Computed values

r2SCAN gives tetragonal GaPdAgF6 (P42nm, No. 102) a mean atoms-in-molecules (AIM) charge on Ag of 0.83 e, a mean atoms-in-molecules (AIM) charge on Pd of 1.35 e, a mean atoms-in-molecules (AIM) charge on Ga of 2.20 e and a mean atoms-in-molecules (AIM) charge on F of -0.73 e.
r2SCAN gives hexagonal Ga3Pd2Sc3 (P-62m, No. 189) a mean atoms-in-molecules (AIM) charge on Sc of 1.57 e, a mean atoms-in-molecules (AIM) charge on Pd of -1.47 e and a mean atoms-in-molecules (AIM) charge on Ga of -0.59 e.